Simulation summary

Compound, Symmetry, expt., Functional, Result
Cs2Mn(CO3)2, "R-3m, No. 166", -, r2SCAN+U shifted to the HSE06 gap, refractive index at 589 nm (E ⊥ c) 1.74; index of refraction for c-polarized light (589 nm) 1.59
CsPb2F5, I4/mmm, -, r2SCAN shifted to the HSE06 gap + SOC, refractive index at 589 nm (E ⊥ c) 1.90; index of refraction for c-polarized light (589 nm) 1.81
P2Se3, "P2_1/c, No. 14", -, r2SCAN+rVV10 shifted to the HSE06 gap, refractive index along the b axis at 589 nm 2.85; a-axis refractive index at 589 nm 3.04; index of refraction at 589 nm for light polarized perpendicular to the ab-plane 3.36
WMoTeSe3, "P-6m2, No. 187", -, r2SCAN+rVV10 shifted to the HSE06 gap, refractive index at 589 nm (E ⊥ c) 4.49; index of refraction for c-polarized light (589 nm) 3.53
Cs2ReF7, "C2/c, No. 15", -, r2SCAN shifted to the HSE06 gap, n(589 nm) at 4° from the a axis 1.55; refractive index along the b axis at 589 nm 1.59; refractive index at 589 nm approximately along c* 1.59
Na6U2Mo4O21, "P-1, No. 2", -, r2SCAN shifted to the HSE06 gap, refractive index n at 39° from [010] (λ = 589 nm) 1.95; n(589 nm) at 30° from the a axis 1.97; RI at 589 nm (45° from the c axis) 2.02
Zn4B2O7, "C2, No. 5", -, r2SCAN shifted to the HSE06 gap, refractive index along the b axis at 589 nm 1.67; n(589 nm) at 15° from the a axis 1.68; RI at 589 nm (42° from the c axis) 1.71
Sc2ZrF11, "Ibam, No. 72", -, r2SCAN shifted to the HSE06 gap, a-axis refractive index at 589 nm 1.62; refractive index along the b axis at 589 nm 1.94; index of refraction for c-polarized light (589 nm) 1.52
Na2InPuI6, "R3, No. 146", -, r2SCAN+rVV10 shifted to the HSE06 gap, refractive index at 589 nm (E ⊥ c) 2.25; index of refraction for c-polarized light (589 nm) 2.30
CsAg3S2, C2/m, -, r2SCAN shifted to the HSE06 gap, "n (λ = 589 nm, E nearly ⊥ bc) 2.66; refractive index along the b axis at 589 nm 2.68; RI at 589 nm (3° from the c axis) 2.80"
Cs2Y2PaS6, C2/m, -, r2SCAN+rVV10 shifted to the HSE06 gap, index of refraction at 589 nm for light polarized perpendicular to the ab-plane 2.08; a-axis refractive index at 589 nm 2.46; refractive index along the b axis at 589 nm 2.47
C32H32N6O2, "P-1, No. 2", -, r2SCAN+rVV10 shifted to the HSE06 gap, RI at 589 nm (36° from the c axis) 1.70; n(589 nm) at 37° from the a axis 1.80; refractive index n at 52° from [010] (λ = 589 nm) 1.88
SrAuO2, "C2/m, No. 12", -, r2SCAN shifted to the HSE06 gap, RI at 589 nm (19° from the c axis) 2.18; n(589 nm) at 19° from the a axis 2.65; refractive index along the b axis at 589 nm 2.76
Rb3U2NpO9, P-3m1, -, r2SCAN shifted to the HSE06 gap, refractive index at 589 nm (E ⊥ c) 2.05; index of refraction for c-polarized light (589 nm) 2.04
NaClO4·H2O, "C2/c, No. 15", -, r2SCAN shifted to the HSE06 gap, n(589 nm) at 41° from the a axis 1.48; refractive index along the b axis at 589 nm 1.51; RI at 589 nm (21° from the c axis) 1.51
Bi10O12(SeO4)3, C2, -, r2SCAN shifted to the HSE06 gap + SOC, index of refraction at 589 nm for light polarized perpendicular to the ab-plane 2.22; refractive index along the b axis at 589 nm 2.29; a-axis refractive index at 589 nm 2.34
CsScP2Se4S3, "C2, No. 5", -, r2SCAN+rVV10 shifted to the HSE06 gap, refractive index along the b axis at 589 nm 2.44; refractive index at 589 nm approximately along c* 2.45; n(589 nm) at 4° from the a axis 2.62
NaCeIn2Cl6, "C2/m, No. 12", -, r2SCAN+U shifted to the HSE06 gap, refractive index along the b axis at 589 nm 1.81; a-axis refractive index at 589 nm 1.81; index of refraction at 589 nm for light polarized perpendicular to the ab-plane 1.83
Hg3SiSe2F6, "P-3m1, No. 164", -, r2SCAN+rVV10 shifted to the HSE06 gap, refractive index at 589 nm (E ⊥ c) 2.23; index of refraction for c-polarized light (589 nm) 2.12
C8H20AlN3, "P-1, No. 2", -, r2SCAN+rVV10 shifted to the HSE06 gap, refractive index at 589 nm approximately along c* 1.63; refractive index n at 7° from [010] (λ = 589 nm) 1.63; n(589 nm) at 21° from the a axis 1.64
C28H14F10N4, "P-1, No. 2", -, r2SCAN+rVV10 shifted to the HSE06 gap, n(589 nm) at 25° from the a axis 1.49; refractive index n at 51° from [010] (λ = 589 nm) 1.87; RI at 589 nm (39° from the c axis) 2.54
Pm2O3, P-3m1, -, r2SCAN shifted to the HSE06 gap, refractive index at 589 nm (E ⊥ c) 2.07; index of refraction for c-polarized light (589 nm) 2.03
K3AgZr2Se6, "C2/m, No. 12", -, r2SCAN+rVV10 shifted to the HSE06 gap, index of refraction at 589 nm for light polarized perpendicular to the ab-plane 2.67; a-axis refractive index at 589 nm 3.68; refractive index along the b axis at 589 nm 3.76
BiF3, "Imm2, No. 44", "BiF3 (cubic, Fm-3m): refractive index = 1.74 (at 589 nm)", r2SCAN+rVV10 shifted to the HSE06 gap, a-axis refractive index at 589 nm 1.86; refractive index along the b axis at 589 nm 1.83; index of refraction for c-polarized light (589 nm) 1.79
La(SeO3)F, "P2_1/c, No. 14", -, r2SCAN shifted to the HSE06 gap, n(589 nm) at 18° from the a axis 1.82; refractive index along the b axis at 589 nm 1.86; RI at 589 nm (11° from the c axis) 1.89
C11H10Cl2N2O4, "P-1, No. 2", -, r2SCAN+rVV10 shifted to the HSE06 gap, n(589 nm) at 26° from the a axis 1.52; index of refraction at 589 nm for light polarized almost perpendicular to the ac-plane 1.87; RI at 589 nm (41° from the c axis) 2.27
TiNF, Pmmn, -, r2SCAN+rVV10 shifted to the HSE06 gap, a-axis refractive index at 589 nm 2.59; refractive index along the b axis at 589 nm 3.59; index of refraction for c-polarized light (589 nm) 2.23
Cs3CdI5, Pnma, -, r2SCAN+rVV10 shifted to the HSE06 gap, a-axis refractive index at 589 nm 1.89; refractive index along the b axis at 589 nm 1.92; index of refraction for c-polarized light (589 nm) 1.90
LiSr2B5O10, "P2_1/m, No. 11", -, r2SCAN shifted to the HSE06 gap, RI at 589 nm (31° from the c axis) 1.62; refractive index along the b axis at 589 nm 1.64; n(589 nm) at 44° from the a axis 1.66
Ca3CdBr8, "R-3m, No. 166", -, r2SCAN+rVV10 shifted to the HSE06 gap, refractive index at 589 nm (E ⊥ c) 1.88; index of refraction for c-polarized light (589 nm) 1.85
SrO2, "Pnma, No. 62", -, r2SCAN shifted to the HSE06 gap, a-axis refractive index at 589 nm 1.64; refractive index along the b axis at 589 nm 1.66; index of refraction for c-polarized light (589 nm) 1.82
Ag2SnTe2, "C2/c, No. 15", -, r2SCAN+rVV10 shifted to the HSE06 gap, RI at 589 nm (18° from the c axis) 2.99; n(589 nm) at 59° from the a axis 4.77; refractive index along the b axis at 589 nm 5.51